Crystal  Symmetry  Theory  Lightness (L*)  a* value  b* value  Colour coordinate C* (CIELAB)
orthorhombic Sr3In4Pb  Cmcm  r2SCAN meta-GGA  81  -1  -4  4